DFT results

Compound & Case & Method & Remark & Electron barrier change due to interface doping, Φ$_{Bn}$(doped) − Φ$_{Bn}$(clean) [eV] \\
\hline
C in place of Ge at the interface of NiGe(001) on Ge(001) & 1.03×10¹⁴ per cm² & HSE & another sort of site lies lower; the Fermi level reaches a band edge; a coarse k-mesh; an idealized interface; the same calculation in r2SCAN failed its lab check & -0.11 \\
NiSi(100)/Si(111) contact with P dopant atoms on interfacial Si sites & at a coverage of 1.3 × 10¹⁴ atoms cm⁻² & r²SCAN & an idealized interface; this method failed its lab check & -0.04 \\